Calculated properties

dinickel boride (I4/mcm), at 600 K by r2SCAN (remark: metallic, and in good metals electrons carry most of the heat; by r2SCAN, their part is 90 W/(m K) at 300 K; the lattice part leaves out scattering by electrons, so may be too high) -> lattice thermal conductivity 6.5 W/(m K), isotopically pure lattice thermal conductivity 6.7 W/(m K), lattice thermal conductivity in 100 nm grains 5.3 W/(m K), lattice thermal diffusivity 1.4 mm²/s, isochoric heat capacity 4.61 MJ/(m³ K), heat capacity weighted anharmonic linewidth percent of frequency 4.2
Zn2VO7P (Cm) by r2SCAN (remark: signs depend on the cell's orientation) -> piezoelectric strain coefficient (d31) -17.1 pC/N, piezoelectric strain coefficient (d32) 2.3 pC/N, piezoelectric strain coefficient (d33) 7.8 pC/N, piezoelectric strain coefficient (d35) 22.6 pC/N
ZnHgP2O7 (C2) by r2SCAN -> energy above hull 10 meV/atom, cohesive energy 4.53 eV/atom, density 5.68 g/cm³, formation energy with spin-orbit coupling -1.928 eV/atom
molybdenum oxide trifluoride (Cm) by r2SCAN+U+rVV10 -> net moment 0.0 μB/atom
C6H5Ag2ClO5S (P21/c) by r2SCAN+rVV10 -> nearest neighbours (H–O) 0.98 Å, nearest neighbours (H–C) 1.08 Å, nearest neighbours (C–O) 1.32 Å, nearest neighbours (C–C) 1.38 Å, nearest neighbours (O–S) 1.45 Å, nearest neighbours (C–Cl) 1.74 Å
AlCoHf (P-62m) by r2SCAN -> colour CIELAB (L*) 80, colour CIELAB (a*) -3, colour CIELAB (b*) 4, colour CIELAB (C*) 5
Sb2AsSe2 (C2/m) by HSE06 + SOC -> undoped conductivity over relaxation time (300 K) 0.0059 ×10¹⁸ per Ω m s, undoped conductivity over relaxation time (600 K) 0.24 ×10¹⁸ per Ω m s, undoped conductivity over relaxation time (900 K) 1.1 ×10¹⁸ per Ω m s
NpCu2Cs3Cl9 (P-3m1) by r2SCAN+U+rVV10 -> sizes of spin moments (with spin-orbit coupling, Np) 2.76 μB